Simulation summary

Q: What does r2SCAN+rVV10 give for CrTe2 (space group P63/mmc)?
A: The cell volume V (Z = 2) is 154.7 Å³.

Q: What does DFT-LDA give for trigonal Ga$_8$NAs$_4$Sb$_3$ (space group P3m1)?
A: The unit cell volume is 365.4 Å³, the number of formula units Z is 1 and the volume per atom is 22.84 Å³.

Task: estimate the GGA-PBEsol result for ScNb3Zr2 (space group P-62m).
Answer: unit-cell volume 119.2 Å³ and number of atoms in the cell 6

Q: What does r2SCAN+U give for low-temperature clinopyroxene LiVSi$_2$O$_6$?
A: The conventional cell volume is 412.0 Å³ and the number of atoms in the cell is 40.

Task: estimate the r2SCAN+D3(BJ) result for monoclinic ZrSnS$_4$ (space group P2/m).
Answer: conventional cell volume 138.0 Å³ and number of atoms in the cell 6

Q: What does r²SCAN give for orthorhombic InAl$_2$N$_3$ (space group Imm2)?
A: The unit cell volume (Z = 2) is 142.8 Å³ and the volume per atom is 11.90 Å³.

Task: estimate the GGA-PBE result for tetragonal BaTeO$_4$ (space group I4$_1$/a).
Answer: unit-cell volume (24 atoms) 424.4 Å³

Task: estimate the r²SCAN result for tetragonal FePd$_6$Sn (space group P4/mmm).
Answer: unit-cell volume (8 atoms) 121.8 Å³

Task: estimate the r²SCAN result for hexagonal Zr$_5$Cd$_4$PbB$_8$ (space group P$\bar{6}$m2).
Answer: conventional cell volume (18 atoms) 263.0 Å³ and volume per atom 14.61 Å³

Q: What does DFT-LDA give for orthorhombic FeRuAl$_4$ (space group Cmmm)?
A: The cell volume (12 atoms) is 154.1 Å³.

Q: What does MACE-MPA-0 (machine-learned potential) give for Cs3RbCl4 (space group Im-3m)?
A: The unit cell volume is 574.2 Å³ and the number of formula units Z is 2.

Q: What does HSE give for δ-LiAlO$_2$?
A: The volume of the unit cell (16 atoms) is 123.8 Å³.

Task: estimate the HSE result for tetragonal Zr$_2$Al (space group I4/mcm).
Answer: cell volume (Z = 4) 251.7 Å³ and volume per atom 20.98 Å³

Task: estimate the PET-MAD-S 1.6 (machine-learned potential) result for trigonal CdSe (space group P3$_1$21).
Answer: volume of the conventional unit cell (6 atoms) 152.9 Å³

Q: What does HSE give for TlAlO2 (space group P213)?
A: The unit-cell volume (32 atoms) is 503.7 Å³.

Task: estimate the SevenNet-l3i5 (machine-learned potential) result for orthorhombic Ru$_2$Pt$_3$Ag$_3$ (space group Pmm2).
Answer: volume of the unit cell (Z = 1) 127.7 Å³ and volume per atom 15.96 Å³

Task: estimate the r²SCAN result for Gd2O2Te (space group I4/mmm).
Answer: unit cell volume (Z = 2) 198.2 Å³ and volume per atom 19.82 Å³

Task: estimate the r²SCAN result for orthorhombic CaCuZn (space group Pnma).
Answer: conventional cell volume (12 atoms) 232.4 Å³

Q: What does PET-OMat-S (machine-learned potential) give for Ge5Si3 (space group P3m1)?
A: The cell volume is 179.2 Å³ and the number of formula units Z is 1.

Q: What does r2SCAN+rVV10 give for tetragonal RbCu$_2$Sb$_2$ (space group I4/mmm)?
A: The cell volume (10 atoms) is 242.7 Å³.

Q: What does r²SCAN give for AlPO4 (space group P42/mmc)?
A: The volume of the conventional unit cell (12 atoms) is 210.4 Å³ and the volume per atom is 17.53 Å³.

Task: estimate the r²SCAN result for Cd2PaVO6 (space group R3).
Answer: volume of the conventional unit cell (hexagonal axes) 389.4 Å³ and number of atoms in the cell 30

Q: What does PET-OMat-S (machine-learned potential) give for tetragonal CrRh$_{12}$Zn$_3$ (space group P4/mmm)?
A: The volume of the unit cell (Z = 1) is 222.1 Å³ and the volume per atom is 13.88 Å³.

Q: What does Tersoff (force field) give for α-cristobalite SiO$_2$ (space group P4$_1$2$_1$2)?
A: The unit-cell volume (12 atoms) is 183.7 Å³.

Task: estimate the r2SCAN+D3(BJ) result for monoclinic WMoS$_4$ (space group Cm).
Answer: volume of the unit cell 214.7 Å³ and number of formula units Z 2

Task: estimate the r²SCAN result for trigonal Ni$_3$GeSi$_5$ (space group P3m1).
Answer: volume of the conventional unit cell 121.0 Å³ and number of atoms in the cell 9

Q: What does PET-MAD-S 1.6 (machine-learned potential) give for tetragonal MgMoIr$_2$ (space group P4/mmm)?
A: The conventional cell volume is 59.39 Å³ and the number of formula units Z is 1.

Task: estimate the PBE+D3(BJ) result for BiInSTe2 (space group Cm).
Answer: cell volume 291.1 Å³ and number of atoms in the cell 10

Task: estimate the HSE result for rock salt BaTe (space group Fm$\bar{3}$m).
Answer: conventional cell volume (Z = 4) 348.8 Å³

Task: estimate the r2SCAN+rVV10 result for orthorhombic Er$_2$RhSi$_3$ (space group Fddd).
Answer: cell volume 1783 Å³ and number of formula units Z 16

Q: What does r2SCAN+rVV10 give for In3AsS6 (space group P-1)?
A: The volume of the conventional unit cell (20 atoms) is 455.0 Å³.

Task: estimate the GGA-PBEsol result for L11 NiCu.
Answer: unit cell volume (hexagonal axes) 64.62 Å³, number of formula units Z 3 and volume per atom 10.77 Å³